Computed values

Within hybrid DFT (HSE06), YCuSnTe2Se (space group Cmcm, #63) is found to have a calculated least direct gap of 1.78 eV, a calculated band gap with spin-orbit coupling of 1.27 eV and a calculated least direct gap with spin-orbit coupling of 1.63 eV. Y5Rh2Te (space group I4/mcm, #140) was studied in DFT (r2SCAN), where its colour CIELAB (L*) equals 74, its colour CIELAB (a*) equals 2, its colour CIELAB (b*) equals 3 and its colour CIELAB (C*) equals 4. LaMgPH2 (space group P4mm, #99) was studied in r²SCAN shifted to the HSE06 gap, where its refractive index at 589 nm (across c) equals 3.55 and its refractive index at 589 nm (along c) equals 2.79. Within r²SCAN + SOC, holes in CsS3 (space group P-1) is found to have a Seebeck coefficient at 900 K (doping 1e+18 per cm³) of 726 μV/K, a Seebeck coefficient at 900 K (doping 1e+19 per cm³) of 528 μV/K, a Seebeck coefficient at 900 K (doping 1e+20 per cm³) of 329 μV/K and a Seebeck coefficient at 900 K (doping 1e+21 per cm³) of 134 μV/K. NbVW (space group Cmme, #67) was studied in DFT (r2SCAN), where its interband ε2 (0.5 eV) equals 98, its interband ε2 (0.75 eV) equals 60, its interband ε2 (1 eV) equals 45, its interband ε2 (1.25 eV) equals 31, its interband ε2 (1.5 eV) equals 27 and its interband ε2 (2 eV) equals 26. Within r²SCAN+U, a neutral missing Sr atom (Va_Sr) in SrV3O7 (space group Pmmn, #59) (Sr-rich growth conditions) is found to have a change of net moment of 4 μB. Within DFT (LDA), nickel disulphide (space group P-3m1, #164) (at the lattice parameters of NiSe2) is found to have a lowest optical phonon at the zone centre (negative if imaginary) of 197.6 cm⁻¹. SrLaO2(O2) (space group Amm2, #38) was studied in r²SCAN+rVV10, where its density equals 4.91 g/cm³, its energy above competing phases equals 167 meV/atom and its cohesive energy equals 5.44 eV/atom.